* chalcopyrite GaAlAs2 (I-42d): r2SCAN, of the electrons alone, at long wavelengths birefringence δ 0.001, refractive index 3.096
* indium niobate (P2/c): r2SCANh, of the electrons alone, at long wavelengths birefringence δ 0.100, refractive index 2.141
* silver aluminum telluride (I-42d): HSEsol, of the electrons alone, at long wavelengths birefringence δ 0.026, refractive index 2.703
* mercurous tungstate (C2/c): r2SCANh, of the electrons alone, at long wavelengths birefringence δ 0.463, refractive index 2.300
* Zn2TiO4 (P4322): HSE06, of the electrons alone, at long wavelengths birefringence δ 0.006, refractive index 2.083 [experiment: Zn2TiO4 (Fd-3m): refractive index 2.17 (at 589 nm)]
* PTO (R3m): HSE06, of the electrons alone, at long wavelengths birefringence δ 0.160, refractive index 2.457 [experiment: PbTiO3 (tetragonal, P4mm): refractive index 2.75 (at 589 nm)]
* Sr(IO<sub>3</sub>)<sub>2</sub>·H<sub>2</sub>O (P2<sub>1</sub>/c): r2SCAN0, of the electrons alone, at long wavelengths birefringence δ 0.057, refractive index 1.692